Compound	Space group	Method	Remark	Result	experiment
P11I3	Cm	r²SCAN+rVV10	-	n(P 3p) per atom summed over filled states 3.3; n(I 5p) per atom summed over filled states 5.0; occupied I 5p band center relative to the valence band maximum -2.51 eV	-
Ba<sub>2</sub>PdPt<sub>3</sub>As<sub>4</sub>	#115	r2SCAN	-	free-carrier plasma frequency 3.95 eV; rms band velocity at the Fermi level 4.67 ×10⁵ m/s; product of electrical resistivity ρ and carrier mean free path λ 16.8 ×10⁻¹⁶ Ω m²; minimum plasma frequency 2.07 eV; plasma frequency along the direction where it is highest 4.61 eV; figure of merit ρλ along the optimal transport axis 12.3 ×10⁻¹⁶ Ω m²	-
C18H12Cl3OP	P-1	r²SCAN+rVV10	-	n(C 2p) per atom summed over filled states 2.8; occupied C 2p band center relative to the valence band maximum -4.44 eV; n(H 1s) per atom summed over filled states 0.7; occupied H 1s band center relative to the valence band maximum -5.50 eV; n(P 3p) per atom summed over filled states 1.9; occupied P 3p band center relative to the valence band maximum -5.24 eV	-
Y5SnS4	I4/m	r²SCAN-L	-	density of states N(E) averaged over approximately E<sub>F</sub> ± 0.2 eV 0.415 states/eV per atom	-
NiPdPtSn	#129	r2SCAN	-	real dielectric function ε<sub>1</sub>(633 nm) -4.9; imaginary part of the dielectric function at 633 nm 17	-
CuTaO<sub>3</sub>	#62	r²SCAN shifted to the HSE06 gap	-	long-wavelength limit of the optical refractive index n<sub>∞</sub> 2.54; electronic dielectric constant 6.45; refractive index at 589 nm 2.93; long-wavelength birefringence 0.078; birefringence value (Δn) at λ = 589 nm 0.202; absorption threshold for vertical transitions at α = 1 μm⁻¹ 2.22 eV	-
Ti4MoIr3	I4/mmm	PET-OMat-S (machine-learned potential)	-	C<sub>44</sub> 90.04 GPa; isotropic Poisson ratio (VRH) 0.322; longitudinal acoustic velocity (polycrystalline average) 5.221 km/s; aggregate shear-wave velocity V<sub>S</sub> 2.678 km/s; Debye temperature from elastic constants 360.9 K	-
spinel MnGa<sub>2</sub>O<sub>4</sub>	-	HSE06	not the ground state	theoretical density 5.664 g/cm³; ⟨d<sub>NN</sub>⟩ 2.008 angstrom; cell length a 8.463 angstrom; average distance from Mn to its 4 nearest neighbors 2.039 angstrom	a = 8.435 Å (spinel, X-ray diffraction)